Co3VSe4 (R3m, #160) / r2SCAN / calculated smallest direct gap 0.90 eV
CaZn(SO4)2 (C2/m, #12), n-type conduction / HSE06+SOC / S (300 K, doping 1e+18 cm⁻³) -412 μV/K / S (300 K, doping 1e+19 cm⁻³) -221 μV/K / S (300 K, doping 1e+20 cm⁻³) -73 μV/K
CaLaIrGe2 (C2/m, #12) / r2SCAN / plasma frequency 3.03 eV / root mean square (RMS) electron velocity on the Fermi surface 4.14 ×10⁵ m/s / resistivity–mean free path product (ρλ) 24.8 ×10⁻¹⁶ Ω m² / minimum plasma energy ħω_p 1.65 eV / plasma frequency along the direction where it is highest 4.10 eV / resistivity × MFP along the best axis 14.9 ×10⁻¹⁶ Ω m²
NaFeO3 (Cmcm, #63) / r2SCAN / shear modulus G 76 GPa / Young's modulus E 189 GPa
BaCu3O4 (Cmmm, #65) / r2SCAN / Curie–Weiss θ -188 K
Sr4ZnIn3 (P4/mmm, #123), (100) face, outermost layer 4 Sr, subsurface ZnIn3 / r2SCAN / work function Φ 2.51 eV
Sc5NiZn4 (P4/mmm, #123) / r2SCAN / stiffness coefficient c11 131 GPa / stiffness coefficient c12 66.4 GPa / stiffness coefficient c13 68.5 GPa / stiffness coefficient c33 123 GPa / stiffness coefficient c44 64.5 GPa / stiffness coefficient c66 69.8 GPa
Al2Si2O5(OH)4 (P1, #1), n-type conduction / r2SCAN+SOC / largest ratio of power factor to scattering time at 300 K 2.9 ×10¹⁰ W/(m K² s) / largest ratio of power factor to scattering time at 600 K 8.0 ×10¹⁰ W/(m K² s) / largest ratio of power factor to scattering time at 900 K 15 ×10¹⁰ W/(m K² s)
Bi2MnPd3O8 (P-1, #2) / r2SCAN+U / K0 111 GPa
C26H18Se2 (P-1), at 0.5 GPa / HSE06+D3(BJ) (remark: doubtful) / directionally averaged hole effective mass (harmonic mean) 3.213 m_e
NiMnSc2O6 (P21/c) / r2SCAN+U / magnetization M 0.50 μB per atom
Cu6Au2Ge (P2/m, #10) / r2SCAN / Ge-site Vzz 9.50 ×10²¹ V/m² / germanium electric field gradient (EFG) asymmetry parameter 0.86 / magnitude of the Ge quadrupole coupling constant 45.0 MHz / Ge NQR frequency ν_NQR (highest line) 7.03 MHz
ditantalum pentoxide (Cm, #8) / r2SCAN / average Bader volume per Ta atom 9.2 Å³ / average Bader volume per O atom 13.5 Å³
Ir3Si (I4/mcm, #140) / r2SCAN / electron–phonon coupling constant λ 0.51 / percentage of the electron-phonon coupling constant λ from the three lowest branches 16 % / superconducting critical temperature Tc 1.3 K / anisotropic Tc 1.4 K / Tc (McMillan) 1.5 K / Tc (Allen-Dynes) 1.5 K
Sc6Au5In (Immm, #71) / r2SCAN / calculated band gap 0.00 eV
In3PAsSb (P3m1) / PET-OMat-S (machine-learned potential) / lowest zone-center optical phonon frequency (negative if imaginary) 30.27 cm-1
CuAu (101) on a PtSi (111) substrate / r2SCAN+rVV10 / reversible work per unit area to separate the interface into two free surfaces 2.24 J m⁻² / interfacial work of adhesion (bounded above by 2γ of the metal) 2.24 J m⁻² / interfacial distance 1.84 Å
LaZn2 (P-62m, #189) / r2SCAN / mean net atomic charge of La from Bader analysis 1.18 e / mean net atomic charge of Zn from Bader analysis -0.59 e
MnCoP2 (Pmn2_1, #31), double counting: fixed, kelvin: 600 / r2SCAN+DMFT at 600 K with a fixed double counting / share of the density of states projected onto magnetic ions at the poorer gap edge in dynamical mean-field theory (0 if there is no gap or a wide band sets it) 0.00 %
Rb2LiIrBr6 (P-3m1), +2.4% biaxial strain in the (11-20) plane / RS-DDH / calculated band gap 4.35 eV
ZrPdIn5 (P4/mmm, #123) / r2SCAN / K0 84 GPa
C8H19AlCl2N2 (P2_1, #4) / r2SCAN+rVV10 / Al-site Vzz -3.87 ×10²¹ V/m² / aluminum electric field gradient (EFG) asymmetry parameter 0.32 / magnitude of the Al quadrupole coupling constant 13.7 MHz / Al NQR frequency ν_NQR (highest line) 4.04 MHz
YMgRhAu (F-43m, #216) / r2SCAN / N(EF) including spin-orbit coupling 0.58 per eV per atom
Ta3W (Cmcm, #63), (001) face, outermost layer Ta3W, subsurface Ta3W / r2SCAN / vertical relaxation of surface tantalum (negative towards the centre of the slab) -0.06 Å / vertical relaxation of surface tungsten (negative towards the centre of the slab) -0.15 Å
ZnTi3N2 (P63/mmc) / r2SCAN+DMFT at 600 K / share of the density of states projected onto magnetic ions at the poorer gap edge in dynamical mean-field theory (0 if there is no gap or a wide band sets it) 0.00 %
CaAu4In (Cmmm) / r2SCAN / R(450 nm) 65 % / R(550 nm) 67 % / R(633 nm) 70 % / R(650 nm) 70 %
Ti4CO5 (C2/m, #12) / r2SCAN+U / CIELAB lightness L* 47 / CIELAB a* 10 / b* (CIELAB color) -2 / C* value in CIELAB color space 10
EuIF (P4/nmm, #129) / r2SCAN+rVV10 / mean net atomic charge of Eu from Bader analysis 1.59 e / mean net atomic charge of I from Bader analysis -0.74 e / mean net atomic charge of F from Bader analysis -0.85 e
Fe2NiPd (P4/nmm) / PBEsol / crystallographic density Dx 9.574 g cm⁻³ / mean nearest-neighbour (NN) spacing 2.504 Å / a-axis length 2.576 Å / unit-cell parameter c 14.47 Å / average distance from the Fe site to its 12 nearest neighbors 2.551 Å
BiGaAl2Se6 (C2/c) / r2SCAN+rVV10 / 6s-projected electron count per Bi site in the occupied bands 2.0 / occupied Bi 6s band center relative to the valence band maximum -9.80 eV / 6p-projected electron count per Bi site in the occupied bands 2.3 / 4s-projected electron count per Ga site in the occupied bands 1.0 / occupied Ga 4s band center relative to the valence band maximum -6.93 eV / 4p-projected electron count per Ga site in the occupied bands 1.7
Ti5Al11 (Pmm2, #25) / HSE06 (remark: doubtful: it includes the strain energy of another functional's geometry) / heat of formation -0.20 eV/atom
Rb4CdBr6 (R-3c, #167), (11-20) face, outermost layer 2 Rb, subsurface 2 Br, from the bulk band edges / r2SCAN+rVV10 / valence band maximum below the vacuum level 5.88 eV